Q: What does SevenNet-l3i5 (machine-learned potential) give for CuCo5P (space group P4/mmm)?
A: The lowest optical phonon frequency at Γ (imaginary shown as negative) is 127.7 cm-1.

Q: What does PBEsol+DMFT at 600 K with U = 7.2 eV and a fixed double counting, paramagnetic give for InPd6NiTe (space group C2/m) (u: 7.2, double counting: fixed, bands: pbesol, kelvin: 600)?
A: The DMFT spectral gap in the paramagnetic state is 0.0 eV, the largest long-lived local moment along one axis in paramagnetic DMFT is 0.82 μB and the largest instantaneous local magnetic moment along one axis from DMFT is 1.07 μB.

Task: estimate the DFT-r2SCAN result for TaVFe2Sb2 (space group Pm).
Answer: elastic constant C11 231 GPa, elastic constant C12 104 GPa, elastic constant C13 58.0 GPa, elastic constant C22 237 GPa, elastic constant C23 58.5 GPa and elastic constant C33 277 GPa

Task: estimate the DFT-r2SCAN result for Y2SrF8 (space group P4/mmm).
Answer: ratio of bulk to shear moduli (K/G) 1.80, longitudinal sound velocity 5.55 km/s, transverse speed of sound 3.14 km/s, Debye-averaged speed of sound 3.49 km/s, Debye characteristic temperature 417 K and minimum lattice thermal conductivity 1.1 W/(m·K)

Q: What does WC give for Cd2SiO4 (space group I4/mmm)?
A: The lowest optical phonon frequency at Γ (imaginary shown as negative) is 101.2 cm-1.

Q: What does r2SCAN+rVV10 give for Ga2Zn2Sr2Ba (space group R-3m)?
A: The volume is 31.5 Å^3/atom.

Task: estimate the r2SCAN+U result for MoBaKF6 (space group P-31c).
Answer: ΔE to next VB (same spin) 0.00 eV and E_VBM − E_VBM(opposite spin) 2.87 eV

Q: What does DFT-r2SCAN give for ZrHf7O16 (space group P1) (remark: signs depend on the cell's orientation)?
A: The electrooptic constant r42 is -0.08 pm/V, the electrooptic constant r63 is -0.06 pm/V, the electrooptic constant r41 is -0.05 pm/V, the electrooptic constant r52 is -0.04 pm/V, the electrooptic constant r13 is 0.03 pm/V and the electrooptic constant r51 is 0.02 pm/V.

Task: estimate the HSE06 + SOC result for holes in CaSn(PO4)2 (space group C2/m).
Answer: maximum PF/τ at 300 K 15 ×10¹⁰ W/(m K² s), maximum PF/τ at 600 K 24 ×10¹⁰ W/(m K² s) and maximum PF/τ at 900 K 27 ×10¹⁰ W/(m K² s)

Task: estimate the r2SCAN+rVV10 result for P6_3/mmc Mg(0001) on top of P6/mmm VB2(10-11).
Answer: work of separation (WoS) 2.35 J/m2, shortest interatomic distance across the interface 2.32 Å and Φ(Mg) − Φ(VB2) -0.871 eV

Task: estimate the AMSET (r2SCAN's bands fitted to HSE06's, with spin-orbit coupling) result for cubic SnBaO3 (space group Pm-3m).
Answer: POP share of the total electron scattering rate at 300 K (pure crystal) 97 %, AMSET peak σS² along the most favourable axis divided by σS² along the least favourable axis at equal n-type doping and 300 K 1.0, peak n-type thermoelectric power factor S²σ at 300 K along the most favorable axis, from AMSET 2.9 μW/(cm K²), electrical conductivity at an electron concentration of 10¹⁹ cm⁻³ and 300 K (AMSET) 318 S/cm and μn from AMSET at 300 K and 10¹⁹ electrons/cm³ 198 cm² V⁻¹ s⁻¹

Q: What does SOGGA give for AgCd3 (space group Cmmm)?
A: The lowest optical phonon frequency at Γ (imaginary shown as negative) is 59.88 cm-1.

Task: estimate the r2SCAN+rVV10 result for the Bi2Cs3Br9 (0001) surface (space group P-3m1) (terminated by CsBr3 over Bi, from the bulk band edges).
Answer: conduction band minimum below the vacuum level 3.50 eV

Task: estimate the DFT-r2SCAN result for AuPt2Mo (space group P4/mmm).
Answer: lowest optical phonon frequency at Γ (imaginary shown as negative) 60.32 cm-1

Task: estimate the DFT-r2SCAN result for Rh6LaGe3Sb (space group P-6m2).
Answer: Ge 4s orbital occupancy per atom 1.4, band center ε_4s − EF of occupied Ge states -9.28 eV, Ge 4p orbital occupancy per atom 2.6, band center ε_4p − EF of occupied Ge states -3.89 eV, Sb 5s orbital occupancy per atom 1.5 and band center ε_5s − EF of occupied Sb states -10.98 eV

Task: estimate the HSE06 + SOC result for conduction-band electrons in Lu2Sr3O6 (space group I4/mmm).
Answer: maximum S²σ/τ at 300 K for abs(S) ≥ 100 μV/K 2.6 ×10¹⁰ W/(m K² s) and maximum S²σ/τ at 600 K for abs(S) ≥ 100 μV/K 9.6 ×10¹⁰ W/(m K² s)

Task: estimate the DFT-r2SCAN result for ZrZnF6 (space group R-3) (remark: without LO-TO splitting).
Answer: highest optical phonon frequency at Γ 660 cm-1

Task: estimate the DFT-r2SCAN result for the Ga2In6Sr3BaGe15 (10-10) surface (space group R3) (remark: perhaps lowered by a distortion).
Answer: E_surf 0.70 J/m2

Q: What does DFT-r2SCAN give for an isolated Mg solute atom in C15 Ni2La (space group Fd-3m) (remark: it replaces La; with a chemical potential of -0.23 eV for the replaced atom)?
A: The ΔH_sol (elemental solute reference) is -0.33 eV.

Task: estimate the DFT-r2SCAN result for InPt2Sc (space group Cmcm).
Answer: magnitude of e²qQ/h at the In site 165 MHz and highest-frequency In NQR line 25.4 MHz

Task: estimate the r2SCAN with HSE06 band edges result for nitrogen on the oxygen site (NO) in beta-B2O3 (Wyckoff site 8b, x = 0.21, y = 0.13, z = 0.35, growth conditions minimizing the defect formation energy) (remark: further charges may be stable).
Answer: formation energy E_f of the defect with charge 0 for a Fermi level at the top of the valence band 2.06 eV and formation energy E_f of the defect with charge -1 for a Fermi level at the top of the valence band 5.26 eV

Q: What does DFT (LDA) give for Ca3BSbO3 (space group P63/mmc) (remark: doubtful: it includes the strain energy of another functional's geometry)?
A: The formation energy per atom is -2.64 eV/atom.

Q: What does r2SCAN+rVV10 give for BiInSe (space group Pnma)?
A: The mh* along a is 0.54 m0, the hole effective mass along c is 0.63 m0 and the b-axis hole mass mh,b is 0.65 m0.

Q: What does DFT-r2SCAN give for PdRhVS4 (space group Imma)?
A: The unscreened plasma frequency is 2.19 eV, the root-mean-square Fermi velocity is 2.15 ×10⁵ m/s, the ρ0 × λ is 24.6 ×10⁻¹⁶ Ω m², the lowest Drude plasma frequency is 2.02 eV, the maximum plasma frequency is 2.34 eV and the product of bulk resistivity and mean free path (ρ0λ) along the optimal axis is 23.0 ×10⁻¹⁶ Ω m².